Calculated properties

Compound, Functional, Shortest distance across the interface [angstrom], Interface dipole potential step ΔV [eV]
"cubic K₂PtCl₆(110)/cubic Si(100) stack, lattice match 4", r²SCAN+rVV10, 2.08, 0.711